First-principles data

Y6Te5S (space group C2/m) was studied in r2SCAN+rVV10, where its plasmonic quality factor −ε1/ε2 at 633 nm equals 0.23, its fraction of incident sunlight absorbed by an opaque specimen equals 54 %, its visible light transmittance of a 10 nm film equals 59 %, its width of the hyperbolic frequency range equals 0.00 eV and its average interband ε₂ between 800 and 2500 nm equals 31.